r²SCAN+D4 run on (CNCl)3(CCl4) (space group Pm, No. 6) finished: energy relative to competing phases = 305 meV atom⁻¹
r²SCAN+D4 run on As2O3 (space group Fdd2, No. 43) finished: energy relative to competing phases = 20 meV atom⁻¹
r²SCAN run on NaHSe (space group Cc) finished: energy relative to competing phases = 5 meV atom⁻¹
r²SCAN+U+rVV10 run on Mn4AsCl5 (space group P-1, No. 2) finished: energy relative to competing phases = 49 meV atom⁻¹
r²SCAN+U run on Er2Cr4O15 (space group P-3, No. 147) finished: energy relative to competing phases = 22 meV atom⁻¹
r²SCAN run on ScPtCu (space group P4/nmm, No. 129) finished: energy relative to competing phases = 38 meV atom⁻¹, density of states at the Fermi energy = 0.41 per eV per atom